DFT results

Calculations on Cr2Fe3Ge2 in R3m with DFT-r2SCAN yield an electrons per atom (filled shells, Cr 3d) of 5.1, a band centre from the Fermi level (filled shells, Cr 3d) of -2.52 eV, an electrons per atom (filled shells, Fe 3d) of 6.8, a band centre from the Fermi level (filled shells, Fe 3d) of -2.99 eV, an electrons per atom (filled shells, Ge 4s) of 1.4 and a band centre from the Fermi level (filled shells, Ge 4s) of -9.73 eV.
With DFT-r2SCAN, we obtain for BaCa(SeO4)2 in R-3 an electrons per atom (filled shells, Ba 5p) of 6.0, a band centre from the valence band top (filled shells, Ba 5p) of -10.04 eV, an electrons per atom (filled shells, Se 4p) of 1.4, a band centre from the valence band top (filled shells, Se 4p) of -4.92 eV, an electrons per atom (filled shells, O 2p) of 5.0 and a band centre from the valence band top (filled shells, O 2p) of -1.83 eV.
With DFT-r2SCAN, we obtain for Bi2MnZr3Hf3 in P-62m, #189 an electrons per atom (filled shells, Hf 5d) of 3.1, a band centre from the Fermi level (filled shells, Hf 5d) of -1.76 eV, an electrons per atom (filled shells, Zr 4d) of 3.2, a band centre from the Fermi level (filled shells, Zr 4d) of -1.72 eV, an electrons per atom (filled shells, Mn 3d) of 5.7 and a band centre from the Fermi level (filled shells, Mn 3d) of -2.54 eV.
Calculations on Au2Rh2Ba5 in Cmce, #64 with DFT-r2SCAN yield an electrons per atom (filled shells, Ba 5p) of 6.0, a band centre from the Fermi level (filled shells, Ba 5p) of -13.91 eV, an electrons per atom (filled shells, Rh 4d) of 9.0, a band centre from the Fermi level (filled shells, Rh 4d) of -1.46 eV, an electrons per atom (filled shells, Au 5d) of 9.9 and a band centre from the Fermi level (filled shells, Au 5d) of -4.63 eV.
Calculations on LaW4O12 in Im-3m with r²SCAN+U yield an electrons per atom (filled shells, La 5d) of 1.0, a band centre from the Fermi level (filled shells, La 5d) of -6.03 eV, an electrons per atom (filled shells, La 4f) of 0.3, a band centre from the Fermi level (filled shells, La 4f) of -4.32 eV, an electrons per atom (filled shells, W 5d) of 3.2 and a band centre from the Fermi level (filled shells, W 5d) of -6.11 eV.
With DFT-r2SCAN, we obtain for Sr2Mg6Ge3 in P-62m an electrons per atom (filled shells, Ge 4s) of 1.8, a band centre from the Fermi level (filled shells, Ge 4s) of -8.34 eV, an electrons per atom (filled shells, Ge 4p) of 4.4 and a band centre from the Fermi level (filled shells, Ge 4p) of -2.06 eV.
With DFT-r2SCAN, we obtain for YCuGa in C2/m an electrons per atom (filled shells, Y 4d) of 2.1, a band centre from the Fermi level (filled shells, Y 4d) of -2.21 eV, an electrons per atom (filled shells, Cu 3d) of 9.7, a band centre from the Fermi level (filled shells, Cu 3d) of -3.15 eV, an electrons per atom (filled shells, Ga 4s) of 1.2 and a band centre from the Fermi level (filled shells, Ga 4s) of -6.55 eV.
Calculations on CuAgIn2 in Imm2 with DFT-r2SCAN yield an electrons per atom (filled shells, Cu 3d) of 9.7, a band centre from the Fermi level (filled shells, Cu 3d) of -3.47 eV, an electrons per atom (filled shells, Ag 4d) of 9.8, a band centre from the Fermi level (filled shells, Ag 4d) of -5.12 eV, an electrons per atom (filled shells, In 5s) of 1.2 and a band centre from the Fermi level (filled shells, In 5s) of -5.78 eV.
Calculations on BaMg3 in Fm-3m with DFT-r2SCAN yield an electrons per atom (filled shells, Ba 5p) of 6.0 and a band centre from the Fermi level (filled shells, Ba 5p) of -13.65 eV.
Calculations on Zn2HgRb3F9 in P-3m1, #164 with DFT-r2SCAN yield an electrons per atom (filled shells, F 2p) of 5.8 and a band centre from the valence band top (filled shells, F 2p) of -2.62 eV.
Calculations on C9H5AsS2 in P21/c, #14 with r²SCAN+rVV10 yield an electrons per atom (filled shells, As 4p) of 2.9, a band centre from the valence band top (filled shells, As 4p) of -3.00 eV, an electrons per atom (filled shells, S 3p) of 3.9 and a band centre from the valence band top (filled shells, S 3p) of -4.33 eV.
Calculations on Zr2Sc6N in C2/c, #15 with DFT-r2SCAN yield an electrons per atom (filled shells, Sc 3d) of 1.7, a band centre from the Fermi level (filled shells, Sc 3d) of -1.18 eV, an electrons per atom (filled shells, Zr 4d) of 3.2, a band centre from the Fermi level (filled shells, Zr 4d) of -1.13 eV, an electrons per atom (filled shells, N 2p) of 4.3 and a band centre from the Fermi level (filled shells, N 2p) of -4.26 eV.